r²SCAN predicts that Be2Al6O11 (P-1) has a total magnetic moment of 0.00 μB/formula unit.
GGA-PBEsol predicts that AlB2 (P6/mmm) has a total magnetization of 0.00 μB per formula unit.
DFT-LDA gives MnPtNi6 (P4/mmm) (remark: another spin order may be lower) a total spin moment of 6.43 μB per formula unit.
r²SCAN predicts that MgIn2S4 (P-3m1) has a magnetic moment per formula unit of 0.00 μB.